With MACE-MPA-0 (machine-learned potential), we obtain for SrClI (F-43m) a volume of the unit cell (Z = 4) of 440.9 Å³ and a volume per atom of 36.74 Å³.
With PET-OMat-S (machine-learned potential), we obtain for Fe4Ir2GaSn (No. 115) a volume of the unit cell of 111.0 Å³ and a number of formula units Z of 1.
Calculations on AgScF4 (I4/mcm) with r²SCAN yield a volume of the unit cell of 303.8 Å³, a number of atoms in the cell of 24 and a volume per atom of 12.66 Å³.
Calculations on BaHfGe (P4/nmm) with GGA-PBE yield a volume of the unit cell of 206.2 Å³, a number of formula units Z of 2 and a volume per atom of 34.37 Å³.
Calculations on Ti6Nb2VZn3 (Cmmm) with SevenNet-l3i5 (machine-learned potential) yield a volume of the unit cell of 391.8 Å³ and a number of formula units Z of 2.
Calculations on Cd2Hg4S3Se3 (Cm) with LDA yield a volume of the unit cell of 621.9 Å³ and a number of atoms in the cell of 24.
Calculations on SrNbP2O8 (No. 12) with GGA-PBEsol yield a volume of the unit cell (24 atoms) of 324.6 Å³.
With r²SCAN, we obtain for BaSc2O (No. 115) a volume of the unit cell (Z = 5) of 590.8 Å³.
With GGA-PBE, we obtain for SrCa2Pd3O6 (No. 65) a volume of the unit cell (Z = 2) of 325.2 Å³ and a volume per atom of 13.55 Å³.
With GGA-PBE, we obtain for hafnium(IV) silicate (No. 65) a volume of the unit cell (Z = 2) of 124.2 Å³.
Calculations on calcium hafnium oxide (No. 161) with GGA-PBEsol yield a volume of the unit cell (hexagonal axes, 30 atoms) of 386.2 Å³.
With rev-vdW-DF2, we obtain for SiPSe (No. 5) a volume of the unit cell (24 atoms) of 567.4 Å³.
With N12, we obtain for Ta2GaB (P63/mmc) a volume of the unit cell of 117.1 Å³ and a number of atoms in the cell of 8.
Calculations on Hf2ZrSe2Te4 (No. 156) with r²SCAN+D3(BJ) yield a volume of the unit cell (Z = 1) of 261.3 Å³ and a volume per atom of 29.03 Å³.
Calculations on Hf6CoTe2 (No. 189) with GGA-PBEsol yield a volume of the unit cell of 178.5 Å³ and a number of formula units Z of 1.
Calculations on W4Nb7Mo (No. 139) with HSE yield a volume of the unit cell of 403.1 Å³ and a number of atoms in the cell of 24.
With GGA-PBE, we obtain for Pt3IrAl4 (No. 146) a volume of the unit cell (hexagonal axes, Z = 3) of 353.6 Å³.
Calculations on LiHoZrS4 (No. 74) with r²SCAN yield a volume of the unit cell of 645.1 Å³, a number of formula units Z of 4 and a volume per atom of 23.04 Å³.
With PET-OMat-S (machine-learned potential), we obtain for MgZn6Te7 (No. 160) a volume of the unit cell (hexagonal axes) of 1270 Å³ and a number of formula units Z of 3.
With GGA-PBEsol, we obtain for lunar caustic (No. 167) a volume of the unit cell (hexagonal axes) of 381.2 Å³, a number of formula units Z of 6 and a volume per atom of 12.71 Å³.
Calculations on L12 Ni3Ge with MS-B86bl yield a volume of the unit cell (Z = 1) of 44.03 Å³.
Calculations on NaInW2O8 (P2) with PBE+U yield a volume of the unit cell (12 atoms) of 152.7 Å³.
Calculations on beta-niobium hemicarbide (No. 162) with GGA-PBEsol yield a volume of the unit cell of 123.7 Å³, a number of atoms in the cell of 9 and a volume per atom of 13.75 Å³.
With r²SCAN+rVV10, we obtain for CdCl2·H2O (C2/m) a volume of the unit cell (48 atoms) of 801.6 Å³.
With HSE06+D3(BJ), we obtain for NbPt2Se3Te3 (No. 156) a volume of the unit cell of 194.8 Å³ and a number of atoms in the cell of 9.
Calculations on LiBH4 (Pnma) with HSEsol yield a volume of the unit cell of 199.7 Å³ and a number of atoms in the cell of 24.
Calculations on MgCd2ZnTe4 (No. 82) with r²SCANh yield a volume of the unit cell of 529.4 Å³ and a number of formula units Z of 2.
With WC, we obtain for MgSe (P42/mnm) a volume of the unit cell of 218.6 Å³ and a number of formula units Z of 4.
Calculations on Cd3ZnS2Te2 (R3m) with PET-OMat-S (machine-learned potential) yield a volume of the unit cell (hexagonal axes) of 705.1 Å³, a number of formula units Z of 3 and a volume per atom of 29.38 Å³.
Calculations on ZrRhAl5 (No. 123) with SevenNet-l3i5 (machine-learned potential) yield a volume of the unit cell of 121.9 Å³ and a number of formula units Z of 1.
Calculations on Al4BPAs4 (No. 44) with PET-MAD-S 1.6 (machine-learned potential) yield a volume of the unit cell (20 atoms) of 409.8 Å³.
With GGA-PBEsol, we obtain for IrCuGe2 (Pnnm) a volume of the unit cell of 124.8 Å³ and a number of formula units Z of 2.